Calculated properties

1. Nb3CN2 (#38): PET-OMat-S (machine-learned potential) compression modulus 273 GPa
2. Ti2Sn3 (#64): r2SCAN meta-GGA ⟨ε_2^inter⟩ (800–2500 nm) 42